## AsNdORu in P4/nmm
DFT-r2SCAN results
remark: doubtful: the cell isn't fully relaxed; other calculations of this phase find no net moment
magnetic moment: 3.01 μB per formula unit

## Fe$_2$Mn$_3$Ni$_{20}$Sc$_5$ in C2
DFT-r2SCAN results
magnetic moment: 25.97 μB per formula unit

## CaCrO$_2$ in P4/mmm
r2SCAN+SOC results
remark: not the ground state
magnetic moment: 3.45 μB per formula unit

## Fe2Ni9Ge in P4/mmm
DFT-HSE06 results
remark: another spin order may be lower
magnetic moment: 14.06 μB per formula unit